{"compound": "PdTi3Te6", "space_group": "R-3, No. 148", "method": "r2SCAN", "interband ε_2 at 0.5 eV": 38, "interband ε_2 at 0.75 eV": 36, "interband ε_2 at 1 eV": 18, "interband ε_2 at 1.25 eV": 15, "interband ε_2 at 1.5 eV": 18, "interband ε_2 at 2 eV": 12}
{"compound": "Y6Au2Al", "space_group": "Immm, No. 71", "method": "r2SCAN", "interband ε_2 at 3 eV": 8.8, "interband ε_2 at 5 eV": 5.0}